Computed values

orthorhombic LaTaO4, O vacancy defect, Wyckoff position 4a (0, 0.09, 0.58)
functional: DD-RSH-CAM
remark: further charges may be stable; The perfect crystal gains by a distortion that a defect or a carrier set off in the larger supercell, so it is probably unstable at 0 K, and these numbers are for the undistorted form
emission linewidth at 300 K for hole capture by the +1 charge state: 0.69 eV

wolframite-type ScNbO4 [P2/c], F on O's site, site 4g at 0.28 0.39 0.06
functional: HSE06
emission linewidth at 300 K for hole capture by the 0 charge state: 0.73 eV